Simulation summary

When C13H18N4O2 (P-1) is calculated with r2SCAN+rVV10, the hole mass along the a-axis is 1.3 mₑ.
When Ag on Zr's site in monoclinic ZrO2 (P21/c) is calculated with hybrid DFT (HSE06), the no-phonon line energy for hole trapping by the defect in charge state -3 is 2.83 eV, the Franck–Condon relaxation energy on hole trapping by the -3 charge state is 1.10 eV, the average phonon energy ⟨ħω⟩ for hole trapping at a defect of charge -3 is 57 meV, the lower bound to the Huang-Rhys S factor for hole capture at a centre in charge state -3 is 19.2, the classical energy barrier for hole capture by multiphonon emission at charge -3 is 0.68 eV and the PL band maximum ħω_max for radiative capture of a VBM hole in charge state -3 is 1.73 eV.
We ran r2SCAN+rVV10 with HSE06 band edges on the SiGe(110)/MgI2(01-11) interface and found that its valence band offset (SiGe relative to MgI2) is 1.60 eV and its conduction band offset (SiGe relative to MgI2) is -1.53 eV.
We ran DFT (r2SCAN) on TaO(AsO4) (P4/n) (at 600 K) and found that its lattice thermal conductivity is 5.1 W/mK, its lattice thermal conductivity without isotope scattering is 5.1 W/mK, its phonon thermal conductivity for a grain size of 100 nm is 4.0 W/mK, its thermal diffusivity α (lattice only) is 1.7 mm²/s, its heat capacity at constant volume (Cv) is 3.00 MJ/(m³ K) and its heat-capacity-weighted anharmonic linewidth-to-frequency ratio in percent is 3.1.
When a Te2O5(100)/NaTmS2(0001) stack is calculated with r2SCAN+rVV10, the work of separation is 0.742 J/m², the shortest nearest-neighbour distance across the interface is 2.13 angstrom and the interface dipole Δ is 5.14 eV.
When Ca2Zn4GaAl3 (P-4m2) is calculated with DFT (r2SCAN), the mean imaginary part of the interband dielectric function from 800 to 2500 nm is 18.
We ran DFT (r2SCAN) on BaLaAgO3 (P21/m) and found that its mean Bader basin volume V_Bader of Ag is 28.6 Å^3, its mean Bader basin volume V_Bader of Ba is 26.2 Å^3, its mean Bader basin volume V_Bader of La is 19.4 Å^3 and its mean Bader basin volume V_Bader of O is 16.1 Å^3.
We ran r2SCAN with spin–orbit coupling on holes in Tb2O2Te (I4/mmm) and found that its thermopower at 300 K for a doping level of 1e+18 cm⁻³ is 625 μV K⁻¹, its thermopower at 300 K for a doping level of 1e+19 cm⁻³ is 427 μV K⁻¹, its thermopower at 300 K for a doping level of 1e+20 cm⁻³ is 233 μV K⁻¹ and its thermopower at 300 K for a doping level of 1e+21 cm⁻³ is 69 μV K⁻¹.
We ran DFT (r2SCAN) on CuAu2F8(001) surface (P21/c) (terminated by half a plane of Au2F6, with F beneath, from the bulk band edges) and found that its surface ionization potential (IP) is 8.15 eV.
We ran DFT (r2SCAN) on NiCu6In (P-6m2) and found that its ρ_calc is 9.200 g/cc, its avg. NN distance rNN is 2.546 angstrom, its lattice constant a is 5.226 angstrom, its c-axis lattice parameter is 4.235 angstrom and its average distance from the Ni site to its 12 nearest neighbors is 2.601 angstrom.
When SrAgI3Br3 (P1) is calculated with hybrid DFT (HSE06), the calculated bandgap energy is 0.00 eV.
When Cs2PdO2 (Immm) (on the lattice of Rb2PdO2) is calculated with r2SCANh, the calculated Eg^dir is 2.570 eV.
When inverse perovskite Ti3InN is calculated with PET-OMAD-S (machine-learned potential), the B0 is 147 GPa.
When Na3LiP2O7 (C2221) is calculated with DFT (r2SCAN) (remark: signs depend on the cell's orientation), the electro-optical coefficient r41 is -0.09 pm/V and the electro-optical coefficient r63 is 0.05 pm/V.
We ran DFT (r2SCAN) on Zr6SnBi (Amm2) and found that its second-order elastic constant C44 is 41.1 GPa, its second-order elastic constant C55 is 28.3 GPa and its second-order elastic constant C66 is 59.5 GPa.
When Ba6AsSe2Cl3 (C2/m) is calculated with r2SCAN+rVV10, the Re εr at 633 nm wavelength is 2.5 and the imaginary permittivity ε″ at 633 nm is 0.32.
When Tb vacancy in BaTb2S4 (Pnma) (site 4c at 0.07 0.25 0.39) is calculated with r2SCAN+rVV10 with HSE06 band edges (remark: further charges may be stable), the PL FWHM (300 K, electron capture, initial charge -2) is 0.39 eV.
We ran r2SCAN with spin–orbit coupling on silver selenite (P21/c) and found that its valence-band spin-splitting energy is 0.00 meV, its valence-band spin-splitting constant is 0.00 eV Å, its energy separation of the spin-split conduction bands is 0.00 meV and its k-linear conduction-band spin-splitting coefficient is 0.00 eV Å.
When a Sr dopant on a Rb site (Sr(Rb)) in Rb3Tl2I5 (C2/m) (site 4i at 0.2 0 0.8, in the growth that favours it most) is calculated with r2SCAN+rVV10 with HSE06 band edges (remark: further charges may be stable), the defect formation energy at the valence band maximum (q = +1) is -1.96 eV and the defect formation energy at the valence band maximum (q = 0) is 1.15 eV.
When Mg2TiO2(BO3) (Pbam) is calculated with hybrid DFT (HSE06), the calculated smallest valence-to-conduction band separation at the same k-point is 2.83 eV.
When Ca5PuS6 (C2/m) is calculated with DFT (r2SCAN), the occupation n_6d per Pu atom is 2.0, the occupation n_5f per Pu atom is 5.7, the band center ε_5f − EF of occupied Pu states is -0.83 eV, the occupation n_3p per S atom is 5.2 and the band center ε_3p − EF of occupied S states is -4.43 eV.
When Pd8SiTe2 (C2/m) is calculated with DFT (r2SCAN), the N(EF) is 0.34 per eV per atom.
We ran DFT (r2SCAN) on SmCuGa3 (I4mm) and found that its R(450 nm) is 58 %, its R(550 nm) is 61 %, its R(633 nm) is 59 % and its R(650 nm) is 57 %.
We ran SCAN+rVV10 on RbYbO2 (R-3m) and found that its electron effective mass is 0.56 mₑ.